NiFe3O6 (nickel iron oxide) in Cmmm | r²SCAN (remark: not the ground state; doubtful) | magnetic moment: 8.0 μB per formula unit